{"formula": "PtPd2Tl", "sg": "P4/mmm", "xc": "DFT-LDA", "cell volume (Z = 1) [Å³]": 63.14, "volume per atom [Å³]": 15.78}
{"formula": "HgCd3S3Te", "sg": "P3m1, trigonal", "xc": "GGA-PBEsol", "cell volume [Å³]": 217.6, "number of formula units Z": 1}
{"formula": "Ca3Sc4O9", "sg": "R-3", "xc": "GGA-PBEsol", "cell volume (hexagonal axes, 48 atoms) [Å³]": 613.5}
{"formula": "CuZr2N", "sg": "R-3m, rhombohedral", "xc": "r²SCAN", "cell volume (hexagonal axes) [Å³]": 184.2, "number of formula units Z": 3}
{"formula": "KInS2", "sg": "R-3m", "xc": "GGA-PBE", "cell volume (hexagonal axes, Z = 3) [Å³]": 296.0}
{"formula": "BaSrCu2O8", "sg": "P1, triclinic", "xc": "HSE", "cell volume [Å³]": 167.1, "number of formula units Z": 1}
{"formula": "MnFePdNi5", "sg": "Amm2", "xc": "HSEsol", "cell volume [Å³]": 185.2, "number of atoms in the cell": 16}
{"formula": "Fe2NiH", "sg": "I4mm, tetragonal", "xc": "r²SCAN", "cell volume (Z = 2) [Å³]": 72.24}
{"formula": "Ti7As", "sg": "I4/mmm, tetragonal", "xc": "GGA-PBEsol", "cell volume [Å³]": 256.3, "number of atoms in the cell": 16}
{"formula": "Rb2NaCuCl6", "sg": "Fm-3m, cubic", "xc": "HSE", "cell volume (Z = 4) [Å³]": 1060}
{"formula": "HfSiO4", "sg": "P-421m", "xc": "GGA-PBEsol", "cell volume [Å³]": 121.8, "number of formula units Z": 2}
{"formula": "Sc2HfS4", "sg": "Cmmm, orthorhombic", "xc": "MACE-MPA-0 (machine-learned potential)", "cell volume [Å³]": 275.2, "number of atoms in the cell": 14, "volume per atom [Å³]": 19.65}